r²SCAN+rVV10 predicts that LuOI (No. 129) (T = 600 K) has a median free path of the heat carriers of 3.0 nm, a median velocity of the phonons responsible for heat conduction of 2.4 km s⁻¹ and a median phonon scattering time for heat-carrying modes of 1.5 ps.
r2SCAN meta-GGA gives Ga$_2$Ca$_3$P$_4$ (No. 15) (T = 600 K) a median free path of the heat carriers of 14 nm, a median velocity of the phonons responsible for heat conduction of 3.2 km s⁻¹ and a median phonon scattering time for heat-carrying modes of 3.9 ps.
r2SCAN meta-GGA predicts that Co$_7$W (No. 187) (T = 600 K) has a median free path of the heat carriers of 6.9 nm, a median velocity of the phonons responsible for heat conduction of 2.5 km s⁻¹ and a median phonon scattering time for heat-carrying modes of 2.9 ps.
r2SCAN meta-GGA gives pyrochlore Hg$_2$Sb$_2$O$_7$ (T = 300 K) a median free path of the heat carriers of 65 nm, a median velocity of the phonons responsible for heat conduction of 2.5 km s⁻¹ and a median phonon scattering time for heat-carrying modes of 35 ps.
r2SCAN meta-GGA predicts that BaZr2O5 (C2/m) (at 300 K) has a median free path of the heat carriers of 2.9 nm, a median velocity of the phonons responsible for heat conduction of 2.5 km s⁻¹ and a median phonon scattering time for heat-carrying modes of 1.7 ps.
r²SCAN+rVV10 gives AlSbO$_3$ (No. 148) (T = 600 K) a median free path of the heat carriers of 89 nm, a median velocity of the phonons responsible for heat conduction of 3.3 km s⁻¹ and a median phonon scattering time for heat-carrying modes of 20 ps.
r2SCAN meta-GGA gives SnTiBa$_2$O$_6$ (No. 225) (T = 300 K) a median free path of the heat carriers of 42 nm, a median velocity of the phonons responsible for heat conduction of 3.3 km s⁻¹ and a median phonon scattering time for heat-carrying modes of 9.5 ps.
r²SCAN+U predicts that VB4O7 (Cmcm) (at 600 K) has a median free path of the heat carriers of 35 nm, a median velocity of the phonons responsible for heat conduction of 5.4 km s⁻¹ and a median phonon scattering time for heat-carrying modes of 5.6 ps.
r²SCAN+rVV10 gives TiSb3S8 (R-3m) (at 300 K) a median free path of the heat carriers of 65 nm, a median velocity of the phonons responsible for heat conduction of 2.9 km s⁻¹ and a median phonon scattering time for heat-carrying modes of 28 ps.
r²SCAN+rVV10 gives Sn3Se4 (R-3m) (at 300 K) a median free path of the heat carriers of 13 nm, a median velocity of the phonons responsible for heat conduction of 1.5 km s⁻¹ and a median phonon scattering time for heat-carrying modes of 8.0 ps.
r²SCAN+rVV10 gives CdHo$_2$S$_4$ (No. 227) (T = 600 K) a median free path of the heat carriers of 58 nm, a median velocity of the phonons responsible for heat conduction of 2.0 km s⁻¹ and a median phonon scattering time for heat-carrying modes of 33 ps.
r²SCAN+rVV10 predicts that CrAlS$_3$ (No. 36) (T = 300 K) has a median free path of the heat carriers of 130 nm, a median velocity of the phonons responsible for heat conduction of 3.4 km s⁻¹ and a median phonon scattering time for heat-carrying modes of 32 ps.
r2SCAN meta-GGA predicts that Ba3CuPtO6 (C2/c) (at 600 K) has a median free path of the heat carriers of 16 nm, a median velocity of the phonons responsible for heat conduction of 2.2 km s⁻¹ and a median phonon scattering time for heat-carrying modes of 6.2 ps.
r²SCAN+U gives MnSi(BO3)2 (R-3) (at 600 K) a median free path of the heat carriers of 12 nm, a median velocity of the phonons responsible for heat conduction of 4.6 km s⁻¹ and a median phonon scattering time for heat-carrying modes of 2.6 ps.
r2SCAN meta-GGA predicts that MgBaAsF (No. 129) (T = 300 K) has a median free path of the heat carriers of 19 nm, a median velocity of the phonons responsible for heat conduction of 2.0 km s⁻¹ and a median phonon scattering time for heat-carrying modes of 11 ps.
r2SCAN meta-GGA predicts that V$_3$Se$_4$ (No. 12) (T = 600 K) has a median free path of the heat carriers of 17 nm, a median velocity of the phonons responsible for heat conduction of 2.6 km s⁻¹ and a median phonon scattering time for heat-carrying modes of 6.1 ps.
r2SCAN meta-GGA gives Mg$_2$Sr$_2$P$_3$ (No. 12) (T = 300 K) a median free path of the heat carriers of 42 nm, a median velocity of the phonons responsible for heat conduction of 3.1 km s⁻¹ and a median phonon scattering time for heat-carrying modes of 11 ps.
r2SCAN meta-GGA gives TbSF (No. 129) (T = 300 K) a median free path of the heat carriers of 23 nm, a median velocity of the phonons responsible for heat conduction of 2.8 km s⁻¹ and a median phonon scattering time for heat-carrying modes of 8.0 ps.
r2SCAN meta-GGA predicts that YPtSb (F-43m) (at 600 K) has a median free path of the heat carriers of 16 nm, a median velocity of the phonons responsible for heat conduction of 2.1 km s⁻¹ and a median phonon scattering time for heat-carrying modes of 7.0 ps.
r²SCAN+rVV10 predicts that Sc$_2$MgTe$_4$ (No. 227) (T = 300 K) has a median free path of the heat carriers of 83 nm, a median velocity of the phonons responsible for heat conduction of 1.7 km s⁻¹ and a median phonon scattering time for heat-carrying modes of 38 ps.
r²SCAN+U gives orthorhombic perovskite CrScO$_3$ (T = 600 K) a median free path of the heat carriers of 7.1 nm, a median velocity of the phonons responsible for heat conduction of 4.0 km s⁻¹ and a median phonon scattering time for heat-carrying modes of 1.4 ps.
r²SCAN+U gives NiZn$_2$SeO$_6$ (No. 15) (T = 600 K) a median free path of the heat carriers of 53 nm, a median velocity of the phonons responsible for heat conduction of 3.4 km s⁻¹ and a median phonon scattering time for heat-carrying modes of 12 ps.
r2SCAN meta-GGA predicts that Co$_2$B (No. 140) (T = 300 K) has a median free path of the heat carriers of 36 nm, a median velocity of the phonons responsible for heat conduction of 3.7 km s⁻¹ and a median phonon scattering time for heat-carrying modes of 8.8 ps.
r²SCAN+rVV10 gives orthorhombic SiP$_2$ (No. 55) (T = 600 K) a median free path of the heat carriers of 51 nm, a median velocity of the phonons responsible for heat conduction of 3.3 km s⁻¹ and a median phonon scattering time for heat-carrying modes of 13 ps.
r²SCAN+U gives epsilon-FeO(OH) (Pmn21) (at 600 K) a median free path of the heat carriers of 12 nm, a median velocity of the phonons responsible for heat conduction of 4.0 km s⁻¹ and a median phonon scattering time for heat-carrying modes of 2.7 ps.
r²SCAN+rVV10 predicts that VSb3Se8 (R-3m) (at 300 K) has a median free path of the heat carriers of 60 nm, a median velocity of the phonons responsible for heat conduction of 2.3 km s⁻¹ and a median phonon scattering time for heat-carrying modes of 23 ps.
r2SCAN meta-GGA predicts that YRhTeO6 (P-31c) (at 600 K) has a median free path of the heat carriers of 24 nm, a median velocity of the phonons responsible for heat conduction of 3.1 km s⁻¹ and a median phonon scattering time for heat-carrying modes of 7.1 ps.
r2SCAN meta-GGA predicts that SrCu2GeS4 (P3221) (at 300 K) has a median free path of the heat carriers of 51 nm, a median velocity of the phonons responsible for heat conduction of 2.5 km s⁻¹ and a median phonon scattering time for heat-carrying modes of 14 ps.
r2SCAN meta-GGA predicts that TaLaO$_4$ (No. 13) (T = 600 K) has a median free path of the heat carriers of 12 nm, a median velocity of the phonons responsible for heat conduction of 2.7 km s⁻¹ and a median phonon scattering time for heat-carrying modes of 4.1 ps.
r2SCAN meta-GGA predicts that ZnGeP$_2$ (No. 115) (T = 300 K) has a median free path of the heat carriers of 490 nm, a median velocity of the phonons responsible for heat conduction of 3.1 km s⁻¹ and a median phonon scattering time for heat-carrying modes of 140 ps.
r2SCAN meta-GGA gives Ba6Mg11F34 (P-1) (at 600 K) a median free path of the heat carriers of 9.7 nm, a median velocity of the phonons responsible for heat conduction of 2.6 km s⁻¹ and a median phonon scattering time for heat-carrying modes of 3.2 ps.
r2SCAN meta-GGA gives BaAlSi4O3N5 (Cmc21) (at 300 K) a median free path of the heat carriers of 3.6 nm, a median velocity of the phonons responsible for heat conduction of 2.4 km s⁻¹ and a median phonon scattering time for heat-carrying modes of 1.6 ps.